First-principles data

| Crystal | Space group | System | Theory | Work of adhesion W$_{ad}$ with ZnO(10$\bar{1}$0) from a machine-learning potential (structure relaxed with that potential, not DFT) [J/m²] | W$_{ad}$/W$_{coh}$ with ZnO(10$\bar{1}$0) (MLIP energies and geometry, not DFT-relaxed) | Interfacial energy with ZnO(10$\bar{1}$0) from a machine-learning potential (structure relaxed with the potential, not DFT) [J/m²] |
|---|---|---|---|---|---|---|
| rock-salt zirconium nitride | Fm$\bar{3}$m, cubic | partner: ZnO(10-10) | a learned potential, on a structure that it relaxed and DFT didn't | 1.49 | 0.39 | 1.66 |